DFT results

Task: estimate the r2SCAN linear response, Monte Carlo result for CrMoO3 (space group No. 13).
Answer: Néel temperature by linear response 652 K